Computed values

Formula	Symmetry	Case	Functional	Result
monoclinic zirconium(IV) oxide	P21/c	C-for-O substitution paired with a Si-for-Zr substitution	r2SCAN	metastable (+2/+1) charge transition level above the VBM 2.59 eV; metastable (+1/0) charge transition level above the VBM 2.87 eV; metastable (0/−1) charge transition level above the VBM 2.56 eV; metastable (−1/−2) charge transition level above the VBM 2.59 eV
Zr4CrZn3	P4/mmm	(110) surface, 4.6 Å film	LDA	density of states within about 0.2 eV of the Fermi energy 1.095 states/eV per atom; near-E_F spin polarization -3.14 %; maximum local spin moment 0.540 μ_B
La2InSn2	P4/mbm	-	r2SCAN	abs(C_Q) for In 132 MHz; highest In NQR frequency 22.0 MHz; electric field gradient V_zz at Sn -19.1 ×10²¹ V/m²; quadrupole asymmetry parameter for tin 0.08
Rb4Br3F	P2/c	-	r2SCAN+rVV10 shifted to the HSE06 gap	energy at which direct absorption first reaches 1 per micrometre 5.46 eV; theoretical absorption onset energy minus bandgap 0.10 eV; energy at which direct absorption first reaches 10 per micrometre 6.65 eV; direct absorption coefficient at 589 nm 0.00 per μm; η_max of an ideal 0.5 μm thick solar cell (direct transitions only) 0.0 %
La2OSeF2	R-3m	holes	r2SCAN with spin–orbit coupling	largest ratio of power factor to scattering time at 600 K with a thermopower of at least 100 μV/K in magnitude 13 ×10¹⁰ W/(m K² s)
SnCd3Te4	Pm-3m	-	MACE-MPA-0 (machine-learned potential)	ΔE_f -0.32 eV atom⁻¹
PaPb2Cl8	C2/m	-	r2SCAN+rVV10	E_hull 110 meV/atom; cohesive energy 3.87 eV atom⁻¹; density 4.56 g/cm³; ΔE_f with SOC -1.677 eV atom⁻¹
AlPt3	Pm-3m	-	r2SCAN	DOS at the Fermi level (SOC included) 0.66 per eV per atom; cohesive energy with SOC 5.45 eV atom⁻¹
Sc4MnMgS8	R3m	-	r2SCAN	electron mass m* in the basal (ab) plane 0.85 m_e; electron effective mass along c 1.1 m_e
La3CO2	Immm	-	r2SCAN	imaginary part of the interband dielectric function at 0.5 eV 4.4; imaginary part of the interband dielectric function at 0.75 eV 5.7; imaginary part of the interband dielectric function at 1 eV 5.3; imaginary part of the interband dielectric function at 1.25 eV 4.9; imaginary part of the interband dielectric function at 1.5 eV 5.4; imaginary part of the interband dielectric function at 2 eV 4.2
Pnma SrTa2O6(100) on P-4m2 Ga2AsP(100) [zincblende (110)]	-	-	r2SCAN+rVV10	work of interfacial separation 1.06 J/m²; shortest nearest-neighbor distance across the interface 2.02 Å; interfacial dipole shift -1.92 eV
TiAg3Au6	P21/m	-	r2SCAN	average QTAIM charge of Ti 1.49 e; average QTAIM charge of Ag 0.21 e; average QTAIM charge of Au -0.35 e
Se3S2	Cc	-	r2SCAN	NLO coefficient d_powder 16.8 pm/V; maximum SHG coefficient d for parallel pump and harmonic polarizations 36.0 pm/V; Miller δ 0.208 pm/V
AlAs (aluminium arsenide)	F-43m	Br hopping between interstitial positions, zinc-blende, q=+1	HSE06	energy barrier for three-dimensional migration 1.28 eV
Sc2GeN	R-3m	neutral vacant Sc site, 28-atom cell, from the pure elements	r2SCAN	formation energy E_f 3.44 eV
VZnP2O7	P21/c	-	r2SCAN+U	bulk modulus divided by modulus of rigidity 2.18; P-wave velocity V_P 7.34 km s⁻¹; transverse acoustic velocity 3.92 km s⁻¹; average sound velocity 4.37 km s⁻¹; Debye temperature (Θ_D) 582 K; κ_ph,min 1.7 W/mK